Simulation summary

RhCo2Ni (space group Pmm2) was studied in PBEsol+DMFT, where its linear specific heat coefficient γ equals 58.04 mJ/(mol K²).
Within PBEsol+DMFT, MgRuO4 (space group Pnc2, no. 30) is found to have a linear specific heat coefficient γ of 10.500 mJ/(mol K²).
Within PBEsol+DMFT, Cu2CrSe4 (space group P-42m, no. 111) is found to have a linear specific heat coefficient γ of 1.484 mJ/(mol K²).
Within PBEsol+DMFT, Co2PdAl3 (space group P-3m1, no. 164) is found to have a linear specific heat coefficient γ of 22.350 mJ/(mol K²).
Within PBEsol+DMFT, neodymium cuprate (Nd2CuO4) (space group I4/mmm, no. 139) is found to have a linear specific heat coefficient γ of 3.157 mJ/(mol K²).
Within PBEsol+DMFT, Ta2Mo2CN3 (space group Pmm2) is found to have a linear specific heat coefficient γ of 7.840 mJ/(mol K²).
BaPd2Ga (space group R-3m, no. 166) was studied in PBEsol+DMFT, where its linear specific heat coefficient γ equals 4.496 mJ/(mol K²).
Within PBEsol+DMFT, a (110) film of MgCo3Al2 (about 8 Å thick) is found to have a linear specific heat coefficient γ of 41.370 mJ/(mol K²).
CaRhAl4Si2 (space group P4/mmm, no. 123) (cell parameters taken from SrRhAl4Si2) was studied in PBEsol+DMFT, where its linear specific heat coefficient γ equals 4.080 mJ/(mol K²).
VHf2SeS5 (space group Cm, no. 8) was studied in PBEsol+DMFT, where its linear specific heat coefficient γ equals 43.425 mJ/(mol K²).
LaRh2SiAs (space group I4mm, no. 107) was studied in PBEsol+DMFT, where its linear specific heat coefficient γ equals 8.465 mJ/(mol K²).
Within PBEsol+DMFT, Ti2NiAs (space group P21/m) is found to have a linear specific heat coefficient γ of 8.672 mJ/(mol K²).